First-principles data

At the DFT (PBEsol) level, KIrMnAs2 [I-4m2] (remark: other calculations of this phase find no net moment) shows a net moment of 1.93 μB/formula unit.

At the rVV10 level, rhombohedral SnHgTiTe$_4$ [R3m] shows a net moment of 0.42 μB/formula unit.

According to r2SCAN meta-GGA, cubic NaCaAu [F$\bar{4}$3m] has a net moment of 0.00 μB/formula unit.

According to r2SCAN meta-GGA, Ti2Co2In [P4/mbm] has a net moment of 0.00 μB/formula unit.

At the r2SCAN meta-GGA level, cubic Cu$_2$ZnGa [Fm$\bar{3}$m] shows a net moment of 0.00 μB/formula unit.

At the DFT (PBEsol) level, monoclinic Fe$_2$Pt$_2$Cu$_5$Ni [Pm] (remark: another spin order may be lower) shows a net moment of 5.97 μB/formula unit.

At the r²SCAN+rVV10 level, tetragonal Er$_5$Pt$_2$Bi [I4/mcm] (remark: 4f moments left out) shows a net moment of 0.00 μB/formula unit.

According to r2SCAN meta-GGA, monoclinic Cu$_2$NiZrO$_4$ [P2/m] (remark: another spin order may be lower) has a net moment of 2.0 μB/formula unit.

According to r²SCAN+rVV10, CsAgBr2 [P3221] has a net moment of 0.00 μB/formula unit.

According to r²SCAN+rVV10, tetragonal Ag$_2$MgGeSe$_4$ [I$\bar{4}$] has a net moment of 0.00 μB/formula unit.

At the HSEsol level, Ba2S3 [I41md] shows a net moment of 0.00 μB/formula unit.

According to r2SCAN meta-GGA, HfCo2PH [Cmcm] has a net moment of 0.00 μB/formula unit.

According to r²SCAN+rVV10, triclinic Mn$_2$VTe$_5$ [P$\bar{1}$] has a net moment of 9.19 μB/formula unit.

According to r2SCAN meta-GGA, AgMn2FeSe4 [P-42m] has a net moment of 0.00 μB/formula unit.

At the r²SCAN+U level, monoclinic Pb$_2$MnNpO$_6$ [P2$_1$/c] shows a net moment of 6.0 μB/formula unit.

At the r2SCAN meta-GGA level, LiTi4N4 [I4/m] shows a net moment of 0.00 μB/formula unit.

According to r2SCAN meta-GGA, orthorhombic Zn$_2$SbN$_3$ [Imm2] has a net moment of 0.00 μB/formula unit.

According to r2SCAN meta-GGA, cubic NaPdH [P2$_1$3] has a net moment of 0.00 μB/formula unit.

At the HSE06 hybrid DFT level, CdZn2O3 [Cc] shows a net moment of 0.00 μB/formula unit.

According to r²SCANh, tetragonal Li$_5$Sc$_4$ZrIr$_4$AlSn$_5$ [I$\bar{4}$] has a net moment of 0.00 μB/formula unit.

At the DFT-LDA level, hexagonal UCoSn [P$\bar{6}$2m] shows a net moment of 1.86 μB/formula unit.

According to r2SCAN meta-GGA, MnFe5CoGe [Pm] (remark: another spin order may be lower) has a net moment of 17.81 μB/formula unit.

According to optB86b-vdW, Yb2CdS4 [Fd-3m] (remark: in its own antiferromagnetic order) has a net moment of 0.00 μB/formula unit.

According to DFT (PBE), monoclinic Zn$_5$MnSe$_2$Te$_4$ [Cm] (remark: another spin order may be lower) has a net moment of 5.00 μB/formula unit.